| Crystal | Symmetry | Case | Theory | Remark | Result |
|---|---|---|---|---|---|
| Al₇Ca₂Pd | P4̄m2 | - | r²SCAN | - | electric field gradient Vzz at Ca 0.84 ×10²¹ V/m²; EFG asymmetry (Ca) 0.63; magnitude of the Ca quadrupole coupling constant 0.827 MHz; highest pure quadrupole resonance frequency of calcium 0.170 MHz; electric field gradient Vzz at Pd -3.19 ×10²¹ V/m²; EFG asymmetry (Pd) 0.00 |
| PtGeSe3 | C2/m | - | r2SCAN+rVV10 | - | E_f -0.3 eV per atom |
| β-Li₂O₃Sn | - | - | r²SCAN | - | elastic shear modulus 58 GPa; elastic modulus (E) 146 GPa |
| RbV2O4(IO3)3 | Ima2 | - | r²SCAN | - | O 2p electron count per atom (filled states) 4.8; centre of gravity of the occupied O 2p states with respect to the top of the valence band -2.54 eV |
| Ba2YRuO6 | Fm-3m | - | r²SCAN | - | elastic stiffness constant C11 298 GPa; elastic stiffness constant C12 73.8 GPa; elastic stiffness constant C44 68.4 GPa |
| NiFeS4 | P21/c | - | r²SCAN | - | vibrational free energy at 50 K 53 meV atom⁻¹; vibrational free energy at 100 K 52 meV atom⁻¹; vibrational free energy at 200 K 43 meV atom⁻¹; vibrational free energy at 298 K 26 meV atom⁻¹; vibrational free energy at 600 K -66 meV atom⁻¹; vibrational free energy at 1000 K -245 meV atom⁻¹ |
| TmRuGa3 | Pm-3m | - | r²SCAN | - | elastic stiffness constant C11 183 GPa; elastic stiffness constant C12 97.1 GPa; elastic stiffness constant C44 87.3 GPa |
| Ni₂₁P₆Sn₂ | Fm3̄m | - | r²SCAN | - | average net Bader charge per Ni atom 0.06 e; average net Bader charge per Sn atom 0.60 e; average net Bader charge per P atom -0.40 e |
| Na2ZnTi3O8 | R3m | - | r²SCAN | - | volume 12 A^3/atom |
| CN | Pnnm | CB electrons | r2SCAN + spin-orbit coupling | - | Seebeck coefficient at 600 K and a carrier concentration of 1e+18 cm⁻³ -698 uV/K; Seebeck coefficient at 600 K and a carrier concentration of 1e+19 cm⁻³ -500 uV/K; Seebeck coefficient at 600 K and a carrier concentration of 1e+20 cm⁻³ -303 uV/K; Seebeck coefficient at 600 K and a carrier concentration of 1e+21 cm⁻³ -120 uV/K |
| M-type GdTaO4 | C2/c | - | r2SCAN shifted to the HSE06 gap | - | index of refraction at 55° to the a-axis for a wavelength of 589 nm 2.07; index of refraction along b at a wavelength of 589 nm 2.07; refractive index at 589 nm at 15° to the c axis 2.16 |
| CsF₇GaMn | C2 | temperature: 300 | Boltzmann equation in PET-OMat, on a structure that the potential relaxed and DFT didn't | - | MLIP-BTE average phonon linewidth normalized by frequency at 300 K 5.43 %; relative coherence contribution to the lattice thermal conductivity at 300 K (BTE, machine-learned potential) 57.06 %; 4-phonon scattering normalised by total scattering for heat-transporting modes at 300 K (phonon Boltzmann equation, MLFF) 14.9 %; thermal-conductivity-weighted median phonon mean free path at 300 K from the BTE with a machine-learning interatomic potential 1.4 nm |
| BrOTi | Pmmn | - | r2SCAN+rVV10 | - | E_f -2.4 eV per atom |
| C₁₉H₇BF₁₀O | P1̄ | - | r2SCAN+rVV10 | - | magnitude of the O quadrupole coupling constant 8.50 MHz; highest pure quadrupole resonance frequency of oxygen 2.52 MHz |
| C₁₀H₈Er₂N₄O₁₄S | C2/c | - | r2SCAN+rVV10 | - | first-neighbor distance r(O–H) 0.97 Å; first-neighbor distance r(N–H) 1.02 Å; first-neighbor distance r(C–H) 1.08 Å; first-neighbor distance r(C–O) 1.24 Å; first-neighbor distance r(C–N) 1.32 Å; first-neighbor distance r(O–S) 1.48 Å |
| C₆H₈N₂O₂ | P2₁/c | external pressure of 4 GPa | r2SCAN+rVV10 | - | electron band mass 2.20 m0 |
| Ag₄Au₃ | Immm | uniaxially strained by +3.6% along [010] | MACE-MPA-0 (machine-learned potential) | without LO-TO splitting | maximum zone-center phonon frequency (no LO-TO splitting) 134 cm⁻¹ |
| MnZr electrode on Al₂O₃ | - | - | r2SCAN with HSE06 band edges | a learned potential made the glass; doubtful | EF − Ev at the interface 4.763 eV |
| Ga₂MgSeTe₃ | P1 | - | r2SCAN+rVV10 and r2SCAN | - | longitudinal e_max 0.14 C/m2; maximum longitudinal piezoelectric strain coefficient 2.9 pC/N; highest shear-mode piezoelectric charge coefficient 5.4 pC/N; hydrostatic d coefficient magnitude 0.3 pC/N; highest longitudinal piezoelectric coefficient g 32.8 mV m/N; largest squared electromechanical coupling coefficient for thickness vibration 0.3 % |
| GeMo₃Si₅ | C2 | - | r²SCAN | - | K0 213 GPa |
| junction between In₀.₁₂₅Al₀.₆₂₅Ga₀.₂₅N and GaN on a (0001) GaN substrate | - | - | HSE06 + spin-orbit coupling | - | barrier height for electrons going from In₀.₁₂₅Al₀.₆₂₅Ga₀.₂₅N to GaN -0.333 eV; calculated Eg(In₀.₁₂₅Al₀.₆₂₅Ga₀.₂₅N) 3.82 eV; calculated Eg(GaN) 3.22 eV |
| Ba₂CuF₆ | C2/m | - | r2SCAN+U | - | magnitude of the Cu quadrupole coupling constant 127 MHz; highest pure quadrupole resonance frequency of copper 63.5 MHz |
| RbInSb | C2/m | - | r2SCAN+rVV10 | - | magnitude of the In quadrupole coupling constant 85.4 MHz; highest pure quadrupole resonance frequency of indium 13.1 MHz; electric field gradient Vzz at Sb -10.5 ×10²¹ V/m²; EFG asymmetry (Sb) 0.05; magnitude of the Sb quadrupole coupling constant 138 MHz; highest pure quadrupole resonance frequency of antimony 41.2 MHz |
| Ti3SnO8 | P2 | (001) surface, ending in 2 O over TiSn, from the bulk band edges | r²SCAN | - | surface ionization potential (IP) 7.6 eV |
| CoAlPaO6 | P312 | - | r2SCAN+U | - | electric field gradient Vzz at Co 14.6 ×10²¹ V/m²; EFG asymmetry (Co) 0.00; magnitude of the Co quadrupole coupling constant 148 MHz; highest pure quadrupole resonance frequency of cobalt 31.7 MHz; electric field gradient Vzz at Al 0.41 ×10²¹ V/m²; EFG asymmetry (Al) 0.00 |
| SrPd2InSi | P4/nmm | (100) surface, 6.5 Å film | r²SCAN | - | average nearest-neighbour interatomic distance 2.636 Å; distance between the top and bottom atomic planes of the slab 4.528 Å; minimum distance between any two atoms 2.361 Å |
| Ba₂O₆SbYb | Fm3̄m | - | r²SCAN | - | m(Yb) 0.94 Bohr magnetons |
| AlCl₄Hg₂In | Cm | - | r2SCAN+rVV10 shifted to the HSE06 gap | - | calculated blueshift of the absorption onset from the bandgap 0.15 eV; direct absorption edge (α = 10 μm⁻¹) 1.31 eV; absorption coefficient at 589 nm from direct transitions 17 per μm; ideal solar cell efficiency for a 0.5 μm thick absorber with direct absorption only 27.5 % |
| Al₆SrZn₂ | P4/mmm | - | r²SCAN | - | ε2^inter(3 eV) 15; ε2^inter(5 eV) 2.0 |
| Cl₂Li₅N | R3̄m | - | r²SCAN | - | Bader volume averaged over Li sites 3.5 Å^3; Bader volume averaged over N sites 28.8 Å^3; Bader volume averaged over Cl sites 31.1 Å^3 |
| Al₃GaInN₅ | R3m | (0001)-plane biaxial strain: +1.5% | GGA-PBEsol | - | lowest zone-center optical phonon frequency (negative if imaginary) 74.87 cm⁻¹; orientation-averaged phonon thermal conductivity at 300 K 66.93 W/m·K; in-plane (⊥ c) lattice thermal conductivity at 300 K 87.78 W/m·K; orientation-averaged phonon thermal conductivity at 300 K for isotopically pure material 68.49 W/m·K |
| CoFe₃O₂₄P₆Sb₂ | R3 | - | r2SCAN+U | - | abs(m_spin) on Co (SOC) 2.96 Bohr magnetons; total spin magnetization with SOC 1.00 μB per formula unit |